{"compound": "zinc-blende InP", "space_group": "F-43m", "method": "DFT (r2SCAN)", "volume of the conventional unit cell [Å³]": 205.9, "number of atoms in the cell": 8}
{"compound": "Nb₄Mo₃WB₄", "space_group": "Cm", "method": "PET-MAD-S 1.6 (machine-learned potential)", "cell volume V [Å³]": 308.1, "number of formula units Z": 2, "volume per atom [Å³]": 12.84}
{"compound": "Nb₅CN₄", "space_group": "R3̄m", "method": "DFT (r2SCAN)", "volume of the conventional unit cell (hexagonal axes) [Å³]": 326.0, "number of formula units Z": 3}
{"compound": "GaGeBr₅", "space_group": "P1̄", "method": "r2SCAN+D4", "cell volume V [Å³]": 452.2, "number of atoms in the cell": 14}
{"compound": "Ca₂SnTe₃", "space_group": "Immm", "method": "DFT (PBEsol)", "volume of the unit cell (12 atoms) [Å³]": 377.4}
{"compound": "Mg3ZnO4", "space_group": "P4/mmm", "method": "RPBE", "unit cell volume [Å³]": 81.29, "number of atoms in the cell": 8}
{"compound": "Li₂BaCaH₆", "space_group": "Fm3̄m", "method": "DFT (r2SCAN)", "unit cell volume [Å³]": 448.4, "number of formula units Z": 4}
{"compound": "NiTe", "space_group": "R3m", "method": "DFT (r2SCAN)", "volume of the unit cell (hexagonal axes) [Å³]": 349.6, "number of atoms in the cell": 18}
{"compound": "TaNb₂Co₈Al", "space_group": "Cm", "method": "DFT (PBE)", "conventional cell volume [Å³]": 295.3, "number of atoms in the cell": 24}
{"compound": "Cs₃RbCl₄", "space_group": "Cmmm", "method": "DFT (PBEsol)", "volume of the conventional unit cell [Å³]": 632.8, "number of formula units Z": 2}
{"compound": "MgCoF₆", "space_group": "R3̄", "method": "hybrid DFT (HSE06)", "cell volume (hexagonal axes, Z = 3) [Å³]": 317.5}
{"compound": "CdPt", "space_group": "P4/mmm", "method": "DFT-LDA", "unit cell volume [Å³]": 32.22, "number of atoms in the cell": 2}
{"compound": "LaCuZn4", "space_group": "P-6m2", "method": "DFT (r2SCAN)", "volume of the conventional unit cell (6 atoms) [Å³]": 104.0, "volume per atom [Å³]": 17.33}
{"compound": "FePt₂Cd", "space_group": "P4/mmm", "method": "DFT (r2SCAN)", "cell volume [Å³]": 62.08, "number of atoms in the cell": 4}
{"compound": "HfTaCoNi", "space_group": "Amm2", "method": "r2SCAN-L", "unit cell volume (8 atoms) [Å³]": 120.5, "volume per atom [Å³]": 15.07}
{"compound": "KRbSr2Bi2", "space_group": "P4mm", "method": "vdW-DF2", "conventional cell volume [Å³]": 295.2, "number of atoms in the cell": 6, "volume per atom [Å³]": 49.21}